Within r²SCAN, CuNb2Zn [P4/mmm] is found to have a distance to the convex hull of 84 meV atom⁻¹, a cohesive energy (E_coh) of 4.58 eV atom⁻¹, a DOS(EF) of 0.59 per eV per atom, a γ_bare of 5.56 mJ/(mol K²) and a theoretical density of 8.53 g/cm³.